Computed values

r²SCAN+U predicts that TlV(SO₄)₂ (space group R-3) has a hull distance of 0.0 meV per atom, a calculated density of 4.44 g/cm^3 and a formation energy with SOC of -1.765 eV per atom.
r²SCAN+rVV10 predicts that C15H15NO4 (space group P-1) has a hull distance of 198 meV per atom, a cohesive energy per atom of 5.02 eV per atom and a calculated density of 1.45 g/cm^3.
r2SCAN predicts that PbTiO₃ (space group P2/c) has a hull distance of 52 meV per atom, a cohesive energy per atom of 5.70 eV per atom, a calculated density of 5.90 g/cm^3 and a formation energy with SOC of -2.434 eV per atom. When PbTiO3 (distorted CaTiO3 type, P4mm) is measured, the formation enthalpy is -286.5 kcal/mol (298 K). When PbTiO3 (tetragonal perovskite, P4mm) is measured, the density is 7.97 g/cm³.
r²SCAN+rVV10 gives HgCdPBr (space group Pmma) a hull distance of 47 meV per atom, a cohesive energy per atom of 2.20 eV per atom, a calculated density of 6.09 g/cm^3 and a formation energy with SOC of -0.428 eV per atom.
r²SCAN+U gives HoMnTeO6 (space group C2/c) (remark: 4f levels left out) a hull distance of 2 meV per atom, a calculated density of 6.64 g/cm^3, a net magnetic moment excluding 4f moments of 0.00 μB per formula unit and a formation energy with SOC of -2.282 eV per atom.
r2SCAN gives CeZnGeH (space group P3m1) a hull distance of 0.0 meV per atom, a cohesive energy per atom of 3.63 eV per atom and a calculated density of 6.82 g/cm^3.
r2SCAN predicts that AlVO₄ (space group P6₃mc) has a hull distance of 39 meV per atom, a cohesive energy per atom of 6.09 eV per atom and a calculated density of 1.88 g/cm^3.
r²SCAN+rVV10 gives RbPuTeBr₂ (space group Cmcm) a hull distance of 67 meV per atom, a cohesive energy per atom of 3.75 eV per atom, a calculated density of 5.50 g/cm^3 and a formation energy with SOC of -1.734 eV per atom.
r2SCAN gives Na5PaO5 (space group C2/m) a hull distance of 0.0 meV per atom, a cohesive energy per atom of 4.77 eV per atom, a calculated density of 4.43 g/cm^3 and a formation energy with SOC of -2.416 eV per atom.
r²SCAN+rVV10 gives NaMgSbTe₃ (space group P2₁/m) a hull distance of 55 meV per atom, a cohesive energy per atom of 2.85 eV per atom, a calculated density of 4.66 g/cm^3 and a formation energy with SOC of -0.633 eV per atom.
r2SCAN predicts that GeO₂ (space group Cc) has a hull distance of 90 meV per atom, a cohesive energy per atom of 4.92 eV per atom and a calculated density of 3.59 g/cm^3. In experiments on GeO2 (amorphous), the density is 3.65 g/cm³ (293 K). In experiments on GeO2 (phase not stated), the cohesive energy is 5.01 eV per atom (heats of formation).
r²SCAN+rVV10 predicts that CoCd₄Po₅ (space group I-4) (remark: Two compounds that might be among its lowest competing phases, Co7Po10 (structure by analogy, space group P-1, with 34 atoms in its primitive cell) and Co19Po34 (structure by analogy, space group P-1, with 53 atoms in its primitive cell), went uncalculated, so the energy above the hull may be too low) has a hull distance of 81 meV per atom.
r2SCAN gives HfSnO₄ (space group I4₁/a) a hull distance of 88 meV per atom, a cohesive energy per atom of 6.25 eV per atom, a calculated density of 8.83 g/cm^3 and a formation energy with SOC of -2.741 eV per atom.
r2SCAN predicts that Li₃Mn₂PaSe₆ (space group C2/m) has a hull distance of 0.0 meV per atom, a cohesive energy per atom of 4.07 eV per atom, a calculated density of 5.47 g/cm^3 and a formation energy with SOC of -1.343 eV per atom.
r²SCAN+rVV10 predicts that K₂ErSbTe₄ (space group P2/m) (remark: 4f levels left out) has a hull distance of 2 meV per atom, a calculated density of 5.24 g/cm^3 and a formation energy with SOC of -1.109 eV per atom.
r²SCAN+U predicts that Na2MgMnO4 (space group P2/m) has a hull distance of 0.0 meV per atom and a calculated density of 3.89 g/cm^3.
r²SCAN+rVV10 predicts that Rb₆AuH₃Cl₂ (space group C2/m) has a hull distance of 37 meV per atom, a cohesive energy per atom of 2.44 eV per atom, a calculated density of 3.43 g/cm^3 and a formation energy with SOC of -0.895 eV per atom.
r2SCAN predicts that β-AgVO₃ (space group C2/m) has a hull distance of 19 meV per atom, a cohesive energy per atom of 5.05 eV per atom and a calculated density of 5.28 g/cm^3. Measurements on AgVO3 (orthorhombic) find a density of 5200 kg/m³.
r²SCAN+rVV10 gives NaBa₄Ge₃S₁₀Cl (space group P6₃) a hull distance of 18 meV per atom, a cohesive energy per atom of 4.42 eV per atom and a calculated density of 3.76 g/cm^3. Experimentally, it has a density of 3.823 g/cm³ (hexagonal, calculated from X-ray cell).
r²SCAN+rVV10 predicts that (NH4)2Si(NH3)S3·2NH3 (space group P-1) has a hull distance of 0.0 meV per atom, a cohesive energy per atom of 3.46 eV per atom and a calculated density of 1.37 g/cm^3.
r²SCAN+U predicts that thallium jarosite (TlFe₃(SO₄)₂(OH)₆) has a hull distance of 0.0 meV per atom, a calculated density of 4.00 g/cm^3 and a formation energy with SOC of -1.452 eV per atom.
r²SCAN+U predicts that K₂Fe(AsO₄)₂ (space group P-3) has a hull distance of 83 meV per atom and a calculated density of 3.37 g/cm^3.
r²SCAN+rVV10 gives Gd₆RhCl₁₀ (space group P-1) a hull distance of 21 meV per atom, a cohesive energy per atom of 4.84 eV per atom and a calculated density of 4.90 g/cm^3.
r²SCAN+U predicts that Gd₆NpO₁₂ (space group R-3) has a hull distance of 0.0 meV per atom and a calculated density of 8.21 g/cm^3.
r²SCAN+U+rVV10 gives CoI₂·2H₂O (space group P-1) a hull distance of 5 meV per atom, a calculated density of 3.95 g/cm^3 and a formation energy with SOC of -0.819 eV per atom.
r2SCAN predicts that Li2Hg2IrO6 (space group C2/m) has a hull distance of 68 meV per atom, a cohesive energy per atom of 3.56 eV per atom, a calculated density of 8.37 g/cm^3 and a formation energy with SOC of -1.003 eV per atom.
r2SCAN gives Y₆PtS₄ (space group Cmcm) a hull distance of 0.0 meV per atom, a cohesive energy per atom of 5.77 eV per atom, a calculated density of 5.68 g/cm^3 and a formation energy with SOC of -1.933 eV per atom.
r²SCAN+U gives BaYbCo₄O₇ (space group Pna2₁) a hull distance of 1 meV per atom and a calculated density of 6.26 g/cm^3.
r²SCAN+U+rVV10 gives KPbCoBr₅ (space group C2/c) a hull distance of 58 meV per atom, a calculated density of 4.22 g/cm^3 and a formation energy with SOC of -1.063 eV per atom.
r2SCAN gives SrY2S4 (space group Pnma) a hull distance of 0.0 meV per atom, a cohesive energy per atom of 5.58 eV per atom and a calculated density of 3.79 g/cm^3. Measurements on it find a density of 3.82 g/cm³ (orthorhombic, X-ray density).
r²SCAN+rVV10 gives Rb3NaPa3Se8 (space group R-3m) a hull distance of 48 meV per atom, a cohesive energy per atom of 4.64 eV per atom, a calculated density of 5.38 g/cm^3 and a formation energy with SOC of -1.584 eV per atom.
r2SCAN gives CaSnSiO₅ (space group C2/c) a hull distance of 0.0 meV per atom, a cohesive energy per atom of 5.78 eV per atom, a calculated density of 4.52 g/cm^3 and a formation energy with SOC of -2.749 eV per atom. Experiment gives CaSnSiO5 (C2/c) a density of 4.3 g/cm³ (malayaite).